Within r2SCAN meta-GGA, Cd2Hg3S2Se3 [Cm] (-2.4% biaxial strain in the (100) plane) is found to have a strain-induced change in total energy of 7.149 meV/atom and an average in-plane stress (tensile positive) of -1.637 GPa.

SnB2TiO6 [R-3] (-0.8% biaxial strain in the (11-20) plane) was studied in r2SCAN+rVV10, where its strain-induced change in total energy equals 1.050 meV/atom and its average in-plane stress (tensile positive) equals -1.934 GPa.

Within AM05, Li2SiO3 [Cmc21] (+3.6% uniaxial strain along [010]) is found to have a strain-induced change in total energy of 4.093 meV/atom and a uniaxial stress (tension positive) of 3.459 GPa.

Within PET-MAD-S 1.6 (machine-learned potential), Pt2NiSi3 [R3m] (-2% biaxial strain in the (11-20) plane) is found to have a strain-induced change in total energy of 5.962 meV/atom and an average in-plane stress (tensile positive) of -2.882 GPa.

Within DFT (PBEsol), Ba4CaTe5 [I4/mmm] (+1.6% biaxial strain in the (110) plane) is found to have a strain-induced change in total energy of 5.219 meV/atom and an average in-plane stress (tensile positive) of 1.251 GPa.

Within rigid-ion Morse (force field), ZrSiO4 [I41/amd] (+1% biaxial strain in the (110) plane) is found to have a strain-induced change in total energy of 2.364 meV/atom and an average in-plane stress (tensile positive) of 3.425 GPa.

Within SevenNet-l3i5 (machine-learned potential), Li2Zn2AsP [Cm] (+2.4% uniaxial strain along [100]) is found to have a strain-induced change in total energy of 2.467 meV/atom and a uniaxial stress (tension positive) of 2.043 GPa.

ZnInAsSe [R3m] (-0.5% biaxial strain in the (0001) plane) was studied in MACE-MPA-0 (machine-learned potential), where its strain-induced change in total energy equals 0.453 meV/atom and its average in-plane stress (tensile positive) equals -0.544 GPa.

Within vdW-DF2, ScGaAl2N4 [Pmm2] (+1.5% biaxial strain in the (001) plane) is found to have a strain-induced change in total energy of 3.517 meV/atom and an average in-plane stress (tensile positive) of 3.013 GPa.

Within r2SCAN meta-GGA, hexagonal tungsten trioxide [P6/mmm] (-1% biaxial strain in the (11-20) plane) is found to have a strain-induced change in total energy of 5.356 meV/atom and an average in-plane stress (tensile positive) of -5.428 GPa.

Within rigid-ion Morse (force field), high-temperature hexagonal barium aluminate (+1.5% uniaxial strain along [1-100], other dimensions held) is found to have a strain-induced change in total energy of 1.233 meV/atom and a uniaxial stress (tension positive) of 1.794 GPa.

Within DFT (PBEsol), HfPdNi2Ge2 [P4mm] (+1% biaxial strain in the (001) plane) is found to have a strain-induced change in total energy of 0.982 meV/atom and an average in-plane stress (tensile positive) of 1.253 GPa.

Within r2SCAN meta-GGA, YTlSe2 [P63/mmc] (+2% biaxial strain in the (0001) plane, other dimensions held) is found to have a strain-induced change in total energy of 7.096 meV/atom and an average in-plane stress (tensile positive) of 1.877 GPa.

Within PET-OMat-S (machine-learned potential), Sc2S [P4/nmm] (-0.75% biaxial strain in the (100) plane) is found to have a strain-induced change in total energy of 0.761 meV/atom and an average in-plane stress (tensile positive) of -0.764 GPa.

Within r2SCAN meta-GGA, β-MoSi2 [P6222] (+1.5% uniaxial strain along [0001]) is found to have a strain-induced change in total energy of 3.343 meV/atom and a uniaxial stress (tension positive) of 5.392 GPa.

Ba2LaTaO6 [R-3] (-2.4% biaxial strain in the (10-10) plane) was studied in MACE-MPA-0 (machine-learned potential), where its strain-induced change in total energy equals 9.889 meV/atom and its average in-plane stress (tensile positive) equals -4.424 GPa.

Within DFT (PBEsol), Ag9InSn2 [P-6m2] (-1.5% biaxial strain in the (0001) plane) (remark: doubtful) is found to have a strain-induced change in total energy of 4.657 meV/atom.

Within EAM (force field), CoPtCu5 [R3m] (+1.2% biaxial strain in the (0001) plane) is found to have a strain-induced change in total energy of 2.722 meV/atom and an average in-plane stress (tensile positive) of 2.880 GPa.

Ge3Si7 [R3m] (+1.5% biaxial strain in the (0001) plane, other dimensions held) was studied in MACE-MPA-0 (machine-learned potential), where its strain-induced change in total energy equals 5.841 meV/atom and its average in-plane stress (tensile positive) equals 2.833 GPa.

Within EAM (force field), CoCu2Al4 [C2/m] (+2% biaxial strain in the (001) plane) (remark: doubtful: it relaxed to a cell whose proportions differ from the given one's by over 8%) is found to have a strain-induced change in total energy of 4.322 meV/atom and an average in-plane stress (tensile positive) of 2.319 GPa.

Within rigid-ion Morse (force field), SrCaTi4O10 [P1] (-3% biaxial strain in the (100) plane, other dimensions held) is found to have a strain-induced change in total energy of 22.87 meV/atom and an average in-plane stress (tensile positive) of -9.926 GPa.

Within PET-OMAD-S (machine-learned potential), Mg3La4Ge [P4/mmm] (+1.5% biaxial strain in the (110) plane) is found to have a strain-induced change in total energy of 2.888 meV/atom and an average in-plane stress (tensile positive) of 1.063 GPa.

Within PET-MAD-S 1.6 (machine-learned potential), Pt5CuP [P4/mmm] (-1.5% biaxial strain in the (001) plane) is found to have a strain-induced change in total energy of 7.280 meV/atom and an average in-plane stress (tensile positive) of -5.387 GPa.

Sc2In2Al3N7 [Cm] (-1.6% uniaxial strain along [010]) was studied in CHGNet 0.3.0+D3(BJ) (machine-learned potential), where its strain-induced change in total energy equals 1.032 meV/atom and its uniaxial stress (tension positive) equals -2.464 GPa.